Calculated properties

BaCuAs (space group P63/mmc), electrons; HSE06 + spin-orbit coupling; Seebeck coefficient at 300 K (doping 1e+18 per cm³) -102 μV/K; Seebeck coefficient at 300 K (doping 1e+19 per cm³) -262 μV/K; Seebeck coefficient at 300 K (doping 1e+20 per cm³) -108 μV/K; Seebeck coefficient at 300 K (doping 1e+21 per cm³) -31 μV/K
InGa4Sb5 (space group I-4), Pb_{Ga} center, 1 in every 12 substituted; BEEF-vdW (remark: doubtful: it includes the strain energy of another functional's geometry); substitution energy 1.03 eV
LaPdSn2 (space group P4/nmm); optPBE-vdW (remark: doubtful: it includes the strain energy of another functional's geometry); formation energy -0.65 eV/atom
KTaO3/BiGa0.25Sc0.75O3 on SrTiO3(001); a dielectric-dependent hybrid + spin-orbit coupling (remark: this method failed a lab check: barrier for electrons); electron barrier from the first layer into the second 0.798 eV
Na2Pb2US6 (space group C2/m); r²SCAN+rVV10; electron density of states mass 33 m_e; effective density of conduction states at 300 K 4.8e+21 per cm³; distance to the next conduction band 0.21 eV; hole mass 0.88 m_e; hole density of states mass 2.1 m_e; effective density of valence states at 300 K 7.5e+19 per cm³
AgAlSiSe4 (space group I-4), 600 K; r²SCAN+rVV10; frequency below which heat is carried in 100 nm grains (50%) 35 cm-1; frequency below which heat is carried in 100 nm grains (90%) 120 cm-1
Ge2SSe (space group I4_1/amd); BEEF-vdW; formation energy -0.22 eV/atom
Ga4AsP3 (space group P-43m), interstitial P; r²SCAN with HSE06 band edges; emission width at 300 K (hole capture at charge -1) 0.29 eV
Tl2Co3Br8 (space group C2/m); r²SCAN+U+rVV10; nearest neighbours (Co–Br) 2.57 Å; nearest neighbours (Tl–Br) 3.20 Å
Cu3AsSe3S (space group R3m); HSE12s; calculated band gap 0.00 eV
Sc12Co6Pt (space group Im-3); r2SCAN; quadrupole coupling size (Co) 44.6 MHz; highest NQR line (Co) 9.26 MHz; field gradient Vzz (Pt) 0.00 ×10²¹ V/m²
Pb4SSe2Te (space group P2/m), (001) plane strained biaxially by +1.6%, remaining dimensions unchanged; r2SCAN; calculated band gap 0.55 eV
MgCd3Hg2Te6 (space group P3m1); PET-OMAD-S (machine-learned potential); formation energy -0.37 eV/atom
NZP-type RbZr2(PO4)3; r2SCAN; vibrational free energy (50 K) 87 meV/atom; vibrational free energy (100 K) 85 meV/atom; vibrational free energy (200 K) 75 meV/atom; vibrational free energy (298 K) 59 meV/atom; vibrational free energy (600 K) -24 meV/atom; vibrational free energy (1000 K) -184 meV/atom
MnCl2Br2 (space group P-1), Bi_{Mn} center, 1 in every 6 substituted; GW (G0W0 from r²SCAN) (remark: doubtful); calculated widest gap near the Fermi level 1.181 eV; calculated gap between filled and empty levels 1.181 eV
ZnInAlTe3Se (space group P1), n-type conduction; r²SCAN + spin-orbit coupling; Seebeck coefficient at 600 K (doping 1e+18 per cm³) -545 μV/K; Seebeck coefficient at 600 K (doping 1e+19 per cm³) -351 μV/K; Seebeck coefficient at 600 K (doping 1e+20 per cm³) -183 μV/K; Seebeck coefficient at 600 K (doping 1e+21 per cm³) -67 μV/K